Calculated properties

With r²SCAN, we obtain for Mg₂Fe₃Si₃N₈ (P4̄) a shear modulus of 94 GPa and a Young's modulus of 242 GPa.
With r2SCAN+U, we obtain for V4(P4O13)(PO4)(P2O7) (P-1) a shear modulus of 49.1 GPa, a Young's modulus of 126 GPa, a Poisson ratio of 0.28, a density of 3.04 g/cm³, a hydrostatic bulk modulus of 95.3 GPa and a universal anisotropy index of 0.73.